Simulation summary

crystal & symmetry & method & result \\
\hline
PdAs2O6 & P-31m & DFT-r2SCAN & number of electrons in occupied 4d states per Pd atom 8.4; DOS-weighted average of E − E_VBM over occupied Pd 4d states -1.75 eV; number of electrons in occupied 4s states per As atom 0.7; DOS-weighted average of E − E_VBM over occupied As 4s states -10.52 eV; number of electrons in occupied 4p states per As atom 1.2; DOS-weighted average of E − E_VBM over occupied As 4p states -6.42 eV \\
Y₅Ni₆In₁₁ & Cmmm & DFT-r2SCAN & number of electrons in occupied 4d states per Y atom 2.1; DOS-weighted average of E − E_F over occupied Y 4d states -2.39 eV; number of electrons in occupied 3d states per Ni atom 8.9; DOS-weighted average of E − E_F over occupied Ni 3d states -1.85 eV; number of electrons in occupied 5s states per In atom 1.1; DOS-weighted average of E − E_F over occupied In 5s states -6.16 eV \\
Hf₂Ta₃Ge₄ & P2₁/c & DFT-r2SCAN & number of electrons in occupied 4p states per Ge atom 2.9; DOS-weighted average of E − E_F over occupied Ge 4p states -4.33 eV \\
Ba₂InZrSe₅ & Cmc2₁ & r²SCAN+rVV10 & number of electrons in occupied 4p states per Se atom 4.9; DOS-weighted average of E − E_F over occupied Se 4p states -3.77 eV \\